Within r2SCAN, the (110) surface of ErFe4Al8 (I4/mmm) (ending in half a plane of Fe over 2 Al) is found to have a surface energy per unit area of 2.02 J/m².